1. BaMg3(CO3)4 (R32), substitutional chlorine on the oxygen site, Wyckoff position 9e (0.87, 0, 0.5), at the chemical potential limit most favorable to the defect: r2SCAN with HSE06 band edges defect formation energy with E_F halfway between the VBM and CBM 3.23 eV